We ran PBEsol on Cu1 Ni1 Ru1 Ta1 (space group P-1) and found that its unit cell volume (Z = 1) is 52.09 Å³.